DFT results

formula & space group & system & theory & result \\
\hline
Cu$_{3}$(TeO$_{3}$)$_{2}$Br$_{2}$ & C2/m, no. 12 & - & r²SCAN+rVV10 & formation energy -0.9 eV per atom \\
C16H14N2O4S & P21 & - & r²SCAN+rVV10 & energy above hull 250 meV/atom; cohesive energy 5.06 eV/atom; density 1.52 g/cm³ \\
TiVO3 & R3c & - & r²SCAN+U & volume 10 Å³ per atom \\
intermetallic SrCuPb & P6$_{3}$/mmc, no. 194 & - & PET-MAD-S 1.6 (machine-learned potential) & lowest optical phonon at the zone centre (negative if imaginary) 50.86 cm⁻¹ \\
ZrTaNb$_{2}$N$_{4}$ (zirconium tantalum niobium nitride) & P4mm, no. 99 & - & DFT (LDA) & density of states within about 0.2 eV of the Fermi level 0.427 states/eV per atom \\
BaMnP$_{2}$O$_{7}$ & P2$_{1}$/c, no. 14 & at 300 K & r²SCAN+U & lattice thermal conductivity within one 100 nm grain (a) 1.3 W/(m K); lattice thermal conductivity within one 100 nm grain (b) 1.4 W/(m K); lattice thermal conductivity within one 100 nm grain (c) 0.88 W/(m K) \\
intermetallic TaVFe & Imma, no. 74 & - & DFT-r2SCAN & log moment slope with log volume 3.14; hydrostatic bulk modulus 197 GPa \\
PrRu4B4 & I4_1/acd, #142 & - & DFT-r2SCAN & permittivity at 633 nm (ε1) 5.0; permittivity at 633 nm (ε2) 29 \\
LaRh$_{2}$GeP & P4/nmm, no. 129 & - & DFT-r2SCAN & mean Bader charge (La) 1.58 e; mean Bader charge (Rh) -0.57 e; mean Bader charge (Ge) 0.04 e; mean Bader charge (P) -0.48 e \\
K4HfS4 & P-1 & - & r²SCAN+rVV10 & formation energy -1.6 eV per atom \\
trigonal Mg$_{4}$Nb$_{2}$O$_{9}$(0001) covered by cubic BaF$_{2}$(111) & - & - & r²SCAN+rVV10 with HSE06 band edges & valence offset (film less substrate) -2.39 eV; conduction offset (film less substrate) 1.20 eV \\
Al4B6O15 & R3 & at 600 K & DFT-r2SCAN & frequency below which heat is carried (50%) 87 cm-1; frequency below which heat is carried (90%) 228 cm-1 \\